- V6PtAu (space group Pm-3): r2SCAN conventional cell volume (Z = 1) 113.2 Å³